[r²SCAN] YAs3O9 [Cc, monoclinic] (remark: signs depend on the cell's orientation): second-order nonlinear coefficient d32 = 1.62 pm/V, second-order nonlinear coefficient d11 = 0.79 pm/V, second-order nonlinear coefficient d33 = -0.61 pm/V, second-order nonlinear coefficient d13 = -0.56 pm/V, second-order nonlinear coefficient d12 = -0.38 pm/V, second-order nonlinear coefficient d31 = -0.24 pm/V